Within BEEF-vdW, the (110) surface of Ca2Ni3O8 [C2/m] (15.0 Å film) (remark: doubtful: it includes the strain energy of another functional's geometry) is found to have a specific surface energy of 1.03 J/m2.
Within r2SCAN+rVV10, a (1 1 0) slab of SnCo₂Zr₂Te [I-42d, no. 122] (NSP calculation) is found to have a specific surface energy of 2.04 J/m2.
The (112) surface of Mo3Mn3B8 [Pmm2] was studied in r2SCAN, where its specific surface energy equals 2.12 J/m2.
Within r2SCAN+rVV10, a (1 -1 0) slab of (C₂H₆)(CH₄)(HCl)₂(PCl₂F) [P1, no. 1] is found to have a specific surface energy of 0.08 J/m2.
A (1 0 0) slab of AlVO₃ [P2₁/m, no. 11] (thickness t = 4.9 Å) was studied in PBEsol+U (remark: not the ground state; doubtful: it includes the strain energy of another functional's geometry), where its specific surface energy equals 1.78 J/m2.
Within r2SCAN, a (1 2 0) slab of palladium monoselenide [P4₂/m, no. 84] is found to have a specific surface energy of 0.74 J/m2.
A (2 0 -1) slab of Sn₅InPt₃ [C2/m, no. 12] was studied in r2SCAN, where its specific surface energy equals 0.67 J/m2.
A (1 0 0) slab of monoclinic WCaSr₂O₆ was studied in r2SCAN+rVV10, where its specific surface energy equals 1.45 J/m2.
A (0 0 1) slab of MnTiSb [P4/nmm, no. 129] was studied in r2SCAN, where its specific surface energy equals 0.68 J/m2.
A (0001) slab of barium hypomanganate [R-3m, no. 166] (Ba termination above 3 O) was studied in r2SCAN+U, where its specific surface energy equals 0.50 J/m2.
Within r2SCAN, a (20-23) slab of Ta₂GeC [P6₃/mmc, no. 194] is found to have a specific surface energy of 2.27 J/m2.
The (10-11) surface of YV6Sn6 [P6/mmm] (ending in 2 Sn over 3 V) was studied in r2SCAN, where its specific surface energy equals 1.51 J/m2.